Compound & Symmetry & Method & Result \\
\hline
rhombohedral Zn2Ni3As & #166 & r²SCAN & unit-cell volume (hexagonal axes) 226.1 Å³; number of atoms in the cell 18 \\
Nb3Ru3GeSi2 & P-62m & GGA-PBEsol & unit-cell volume (Z = 1) 132.8 Å³ \\
tetragonal V2PdCu & #123 & HSE06 & unit-cell volume 52.57 Å³; number of formula units Z 1 \\
tetragonal Ti2AlCu & #99 & AM05 & unit-cell volume (4 atoms) 59.59 Å³ \\